Compound & Symmetry & Functional & Result \\
\hline
tetragonal Sc$_3$RhZn$_2$ intermetallic & P4/mmm & PET-MAD-S 1.6 (machine-learned potential) & unit cell volume 107.1 Å³; number of formula units Z 1 \\
tetragonal vanadium molybdenum carbide VMoC & P4/nmm & r2SCAN & unit cell volume 69.12 Å³; number of formula units Z 2; volume per atom 11.52 Å³ \\
UCo3Si2 & C2/m & PBEsol & unit cell volume 471.6 Å³; number of formula units Z 6 \\
VSnAs2 & P3 & r2SCAN+rVV10 & unit cell volume 1616 Å³; number of atoms in the cell 80 \\
tolovkite (IrSbS) & - & r2SCAN+rVV10 & unit cell volume (12 atoms) 221.8 Å³ \\
beta1-Ni$_3$Si & - & MS2 & unit cell volume (4 atoms) 41.39 Å³; volume per atom 10.35 Å³ \\
rhombohedral Zr$_2$Fe$_3$Co intermetallic & R$\bar{3}$m & r2SCAN & unit cell volume (hexagonal axes, Z = 3) 266.0 Å³ \\
orthorhombic Ti$_2$NbIr intermetallic & Ama2 & r2SCAN+D3(BJ)-ATM & unit cell volume (16 atoms) 254.5 Å³; volume per atom 15.91 Å³ \\